Ba2Zn5Si3 in P4mm, tetragonal / DFT (r2SCAN) / Ba 5p orbital occupancy per atom 6.0 / barycentre of the filled part of the Ba 5p band referenced to the Fermi energy -13.27 eV / Zn 3d orbital occupancy per atom 10 / barycentre of the filled part of the Zn 3d band referenced to the Fermi energy -7.37 eV / Si 3p orbital occupancy per atom 3.9 / barycentre of the filled part of the Si 3p band referenced to the Fermi energy -2.59 eV
CaMgAlSiP in P3m1, trigonal / DFT (r2SCAN) / r2SCAN electronic dielectric constant 10.65